ZrCuTlSe3 in Cmcm by MACE-MPA-0 (machine-learned potential) -> unit cell volume 597.8 Å³, number of formula units Z 4
pyrite-type NiAs2 in Pa-3 by PET-OMat-S (machine-learned potential) -> unit cell volume 194.0 Å³, number of formula units Z 4
Fr6SnBr8 in R-3 by r²SCAN+rVV10 -> volume of the conventional unit cell (hexagonal axes) 2016 Å³, number of atoms in the cell 45
NH4H2PO2 in Cmme by r²SCAN+rVV10 -> unit cell volume (40 atoms) 323.2 Å³